Calculated properties

At the DFT (r2SCAN) level, HfTi2Pd9 in P4/mmm shows a spontaneous magnetization of 0.012 T and a spin polarization of the density of states at the Fermi level of 47 %.

At the r2SCAN+U level, Sr2FeUO6 in P21/c shows a spontaneous magnetization of 0.00 T and an energetic preference for ferromagnetism over the lowest-lying alternative ordering of -1 meV per magnetic atom.

According to r2SCAN+U, KLiNpBr5 in C2/c has a spontaneous magnetization of 0.16 T.

At the DFT (r2SCAN) level, EuP6N12H4 in Fmm2 shows a spontaneous magnetization of 0.33 T.

According to DFT (r2SCAN), Ni in R-3m has a spontaneous magnetization of 0.81 T and a spin polarization of the density of states at the Fermi level of -67 %. In the lab, Ni (fcc, Fm-3m) shows a saturation magnetisation of 0.608 T (bulk).

According to DFT (r2SCAN), BaPu(PO4)2 in C2/m has a spontaneous magnetization of 0.25 T.

According to r2SCAN+rVV10, Y5Bi3 in P63/mcm has a spontaneous magnetization of 0.064 T and a spin polarization of the density of states at the Fermi level of -15 %.

According to DFT (r2SCAN), Zr2Fe15Al2 in R-3m has a spontaneous magnetization of 1.62 T and a spin polarization of the density of states at the Fermi level of -38 %.

At the DFT (r2SCAN) level, Y4Si2C in C2/m shows a spontaneous magnetization of 0.16 T and a spin polarization of the density of states at the Fermi level of 52 %.

At the r2SCAN+U level, ScAlCr2O6 in R3 shows a spontaneous magnetization of 0.71 T.

At the DFT (r2SCAN) level, Li2EuGeO2S2 in C2 shows a spontaneous magnetization of 0.61 T.

According to DFT (r2SCAN), ordered Li3Mg0.2Cd0.8 in P4/mmm has a spontaneous magnetization of 0.032 T and a spin polarization of the density of states at the Fermi level of 24 %.

According to r2SCAN+rVV10, K4Y3MnTe8 in R-3m has a spontaneous magnetization of 0.086 T and a spin polarization of the density of states at the Fermi level of 85 %.

At the DFT (r2SCAN) level, olivine NaYbGeO4 shows a spontaneous magnetization of 0.12 T.

According to r2SCAN+rVV10, Ta5Te8 in C2/m has a spontaneous magnetization of 0.048 T and a spin polarization of the density of states at the Fermi level of 57 %.

According to DFT (r2SCAN), Sr4MgGa2 in R-3m has a spontaneous magnetization of 0.012 T and a spin polarization of the density of states at the Fermi level of -39 %.

At the DFT (r2SCAN) level, Ca2CuRuO6 in C2 shows a spontaneous magnetization of 0.10 T.

According to r2SCAN+U, FrCrV2O7 in P2/c has a spontaneous magnetization of 0.23 T.

According to DFT (r2SCAN), CoRuIr3 in C2/m has a spontaneous magnetization of 0.41 T and a spin polarization of the density of states at the Fermi level of -5 %.

According to r2SCAN+U+rVV10, CuSeO4·5H2O in P-1 has a spontaneous magnetization of 0.064 T.

According to DFT (r2SCAN), Ba3YRu2O9 in P-3m1 has a spontaneous magnetization of 0.28 T and a spin polarization of the density of states at the Fermi level of -100 %.

According to r2SCAN+U, Cr2O2(PO4)(P2O7) in P21/c has a spontaneous magnetization of 0.052 T and a spin polarization of the density of states at the Fermi level of 100 %.

At the r2SCAN+rVV10 level, Cr2Te2ICl in Pmm2 shows a spontaneous magnetization of 0.43 T and a spin polarization of the density of states at the Fermi level of 67 %.

According to r2SCAN+rVV10, CsNiPu2Se4 in Cmcm has a spontaneous magnetization of 0.47 T and a spin polarization of the density of states at the Fermi level of 100 %.

At the DFT (r2SCAN) level, CsRb2PuF6 in P21/c shows a spontaneous magnetization of 0.25 T.

At the DFT (r2SCAN) level, KNpO3 in Pnma shows a spontaneous magnetization of 0.29 T.

According to DFT (r2SCAN), La5Pb3I in P63/mcm has a spontaneous magnetization of 0.077 T and a spin polarization of the density of states at the Fermi level of 93 %.

According to DFT (r2SCAN), CrMnIr4Ga2 in P4/mmm has a spontaneous magnetization of 0.63 T and a spin polarization of the density of states at the Fermi level of 96 %.

According to r2SCAN+U, Sr2PdPuO6 in R-3 has a spontaneous magnetization of 0.34 T.

At the r2SCAN+rVV10 level, Ba3Ca2Bi3 in P63/mcm shows a spontaneous magnetization of 0.037 T.

At the r2SCAN+rVV10 level, YHgTc2O8 in P-3m1 shows a spontaneous magnetization of 0.049 T and a spin polarization of the density of states at the Fermi level of 93 %.

At the DFT (r2SCAN) level, Sc3Mg3In2 in Pmmm shows a spontaneous magnetization of 0.056 T and a spin polarization of the density of states at the Fermi level of 25 %.